First-principles data

According to r2SCAN+rVV10, P-3m1 BaMg2Sb2(10-11) on top of Imm2 SrSi6N8(100) has a work of interfacial separation of 1.35 J m-2, a smallest cross-interface atomic separation of 2.03 Å and an interface dipole of -1.60 eV. According to r2SCAN+rVV10, I4/mmm In(001) on Fm-3m NbN(100) has a work of interfacial separation of 1.15 J m-2, a smallest cross-interface atomic separation of 2.51 Å and a contact potential across the interface of 0.892 eV.